First-principles data

Q: What does r2SCAN+rVV10 give for monoclinic C$_{12}$H$_{12}$CdN$_{10}$O$_{2}$ in P2$_{1}$/c, monoclinic?
A: The mean Cd Bader volume is 15.1 Å3, the mean C Bader volume is 9.6 Å3, the mean O Bader volume is 18.0 Å3, the mean N Bader volume is 12.8 Å3 and the mean H Bader volume is 4.7 Å3.

Q: What does DFT (r2SCAN) give for cubic Mg6 O8 Zr1 in Fm-3m, cubic?
A: The upper limit of the phonon spectrum is 710 cm^-1, the highest longitudinal-optic mode frequency at the Brillouin zone centre is 710 cm^-1, the arithmetic mean of the phonon frequencies is 370 cm^-1, the Debye temperature θ$_{D}$ from the average phonon frequency is 710 K, the largest frequency gap in the phonon band structure is 47 cm^-1 and the E$_{ZPE}$ is 68.8 meV atom⁻¹.

Q: What does r2SCAN with HSE06 band edges give for the O self-interstitial in tetragonal Ag6 O8 Se1 Si1 in I4$_{1}$/amd, tetragonal?
A: The unpaired electron count at charge -1 is 1.

Task: estimate the DFT (r2SCAN) result for monoclinic Co5 Ga1 in C2/m, monoclinic.
Answer: maximum local magnetic moment 1.86 μ_B, μ$_{0M}$ 1.46 T, absolute DOS spin polarization at E$_{F}$ 57 % and ferromagnetic stabilization energy relative to the lowest competing magnetic order 62 meV per magnetic atom

Task: estimate the DFT (r2SCAN) result for tetragonal Co1 Ir3 in P4/mmm, tetragonal.
Answer: electric field gradient asymmetry η at the cobalt nucleus 0.00

Task: estimate the DFT (r2SCAN) result for monoclinic molybdenum trioxide (MoO$_{3}$) in Pc, monoclinic.
Answer: band gap pressure coefficient 35.3 meV/GPa, calculated volume deformation potential of the band gap a$_{V}$ -1.14 eV, calculated volume deformation potential of the minimum direct band gap -1.26 eV and B 32.2 GPa

Q: What does DFT (r2SCAN) give for Ca6AgGa2 in P42/mnm?
A: The modulus of rigidity (G) is 19.7 GPa, the modulus of elasticity in tension is 48.7 GPa, the transverse contraction ratio is 0.24, the D$_{calc}$ is 3.06 g/cm³, the B is 30.6 GPa and the A$_{U}$ is 0.15.

Q: What does r2SCAN+rVV10 with HSE06 band edges give for As vacancy in Ge3As2Se6 in R-3m (remark: Its formation energy is below zero at every Fermi level, so either the crystal takes up this defect in bulk, or a competing phase that would limit it isn't listed)?
A: The acceptor ionization energy (-/0) is 0.00 eV, the (-/0) level's depth below the conduction band minimum is 0.57 eV, the (2-/-) level relative to the valence band maximum is 0.00 eV, the (2-/-) level's depth below the conduction band minimum is 0.57 eV, the (3-/2-) level relative to the valence band maximum is 0.01 eV and the (3-/2-) level's depth below the conduction band minimum is 0.56 eV.